Computed values

According to DFT (r2SCAN), C14 Laves phase DyMg2 [P63/mmc] has a r.m.s. band velocity at the Fermi level of 0.35 ×10⁶ m/s, a logarithmic moment ω_ln of the Eliashberg function of 10 meV, an Allen–Dynes root-mean-square phonon frequency ω_2 of 15 meV, a λ⟨ω²⟩ of 97 meV², a phonon energy at 50% of the integrated e-ph coupling strength λ of 8.4 meV and a phonon cutoff energy of 41 meV.

According to DFT (r2SCAN), HfAu3 [Pmmn] has a r.m.s. band velocity at the Fermi level of 0.63 ×10⁶ m/s, a logarithmic moment ω_ln of the Eliashberg function of 9.1 meV, an Allen–Dynes root-mean-square phonon frequency ω_2 of 11 meV, a λ⟨ω²⟩ of 44 meV², a phonon energy at 50% of the integrated e-ph coupling strength λ of 9.1 meV and a phonon cutoff energy of 20 meV.

According to DFT (r2SCAN), Y8Si11 [#44] has a r.m.s. band velocity at the Fermi level of 0.38 ×10⁶ m/s, a logarithmic moment ω_ln of the Eliashberg function of 21 meV, an Allen–Dynes root-mean-square phonon frequency ω_2 of 26 meV, a λ⟨ω²⟩ of 240 meV², a phonon energy at 50% of the integrated e-ph coupling strength λ of 19 meV and a phonon cutoff energy of 54 meV.